DFT results

With r2SCAN+rVV10, we obtain for BiLa₄Sb₃ [#139] a convex hull distance ΔE_hull of 1 meV/atom, a cohesive energy per atom of 4.95 eV atom⁻¹, a total DOS at the Fermi energy of 0.07 per eV per atom, a band-structure Sommerfeld coefficient γ_band of 1.36 mJ/(mol K²), a ρ of 6.66 g cm⁻³ and a formation energy with SOC of -1.468 eV atom⁻¹.